First-principles data

According to r²SCAN, interstitial Si in Pd9Si2 (Pnma) has a binding energy of a single interstitial Si atom of 1.57 eV, a relaxation volume of one Si interstitial of 13.9 Å3 and a ΔM_tot of the cell on adding one Si atom of 0.00 Bohr magnetons.